Q: What does r2SCAN, static, by perturbation theory give for 4H-CdTe (P63mc)?
A: The static second-harmonic d coefficient for like polarizations in the most favorable direction is 78.95 pm/V and the static powder SHG coefficient is 41.20 pm/V.